Calculated properties

We ran HSE on Li on Cd's site in CdGaSbS (R3m) and found that its acceptor ionization energy (−/0) is 0.03 eV and its E_CBM - E(−/0) is 0.88 eV.
When a Zn vacancy in Cd2MgTe4Zn (I-4) is calculated with DD-RSH-CAM (remark: further charges may be stable), the E(0/2+) - E_VBM is 0.41 eV, the E_CBM - E(0/2+) is 2.22 eV, the acceptor ionization energy (−/0) is 0.93 eV, the E_CBM - E(−/0) is 1.70 eV, the E(2−/−) - E_VBM is 0.97 eV and the E_CBM - E(2−/−) is 1.66 eV.
When H at an interstitial site neighboring a Ga substitutional on Ti in rutile (titanium dioxide) is calculated with HSE (remark: sensitive to the host's soft mode), the acceptor ionization energy (−/0) is 3.16 eV and the E_CBM - E(−/0) is 0.22 eV.
We ran DD-RSH-CAM on H at an interstitial site in B4HoMo (Pbam) (remark: 4f levels left out) and found that its E(0/+) - E_VBM is 0.37 eV and its donor ionization energy (0/+) is 0.00 eV.